Task: estimate the r2SCAN meta-GGA result for InO2H in Pnnm, orthorhombic.
Answer: mean net atomic charge of In from Bader analysis 1.98 e, mean net atomic charge of O from Bader analysis -1.30 e and mean net atomic charge of H from Bader analysis 0.63 e

Q: What does r2SCAN meta-GGA give for In5Pt3Sr2 in Cmc21, orthorhombic?
A: The mean net atomic charge of Sr from Bader analysis is 1.36 e, the mean net atomic charge of Pt from Bader analysis is -1.45 e and the mean net atomic charge of In from Bader analysis is 0.32 e.

Q: What does r2SCAN meta-GGA give for WSn3Pb4O13 in R3m, rhombohedral?
A: The mean net atomic charge of Pb from Bader analysis is 1.40 e, the mean net atomic charge of Sn from Bader analysis is 2.60 e, the mean net atomic charge of W from Bader analysis is 3.17 e and the mean net atomic charge of O from Bader analysis is -1.27 e.

Task: estimate the r²SCAN+rVV10 result for C16H10ClNO2 in P-1, triclinic.
Answer: mean net atomic charge of C from Bader analysis 0.19 e, mean net atomic charge of H from Bader analysis 0.08 e, mean net atomic charge of O from Bader analysis -1.19 e, mean net atomic charge of N from Bader analysis -1.30 e and mean net atomic charge of Cl from Bader analysis -0.23 e

Task: estimate the r²SCAN+rVV10 result for C16H19NO2 in P21, monoclinic.
Answer: mean net atomic charge of C from Bader analysis 0.16 e, mean net atomic charge of H from Bader analysis 0.04 e, mean net atomic charge of O from Bader analysis -1.20 e and mean net atomic charge of N from Bader analysis -1.01 e

Task: estimate the r2SCAN meta-GGA result for NaAgS2O3·H2O in Pc.
Answer: mean net atomic charge of Na from Bader analysis 0.90 e, mean net atomic charge of Ag from Bader analysis 0.50 e, mean net atomic charge of H from Bader analysis 0.62 e, mean net atomic charge of S from Bader analysis 1.42 e and mean net atomic charge of O from Bader analysis -1.37 e

Task: estimate the r2SCAN meta-GGA result for SmHS in P-6m2, hexagonal.
Answer: mean net atomic charge of Sm from Bader analysis 1.87 e, mean net atomic charge of H from Bader analysis -0.59 e and mean net atomic charge of S from Bader analysis -1.28 e

Q: What does r2SCAN meta-GGA give for Ir3Ni3Mn2 in Pmmm, orthorhombic?
A: The mean net atomic charge of Mn from Bader analysis is 0.89 e, the mean net atomic charge of Ni from Bader analysis is 0.05 e and the mean net atomic charge of Ir from Bader analysis is -0.65 e.